Computed values

Hf2Sb (space group #129) | GGA-PBEsol | net magnetic moment: 0.00 μB per formula unit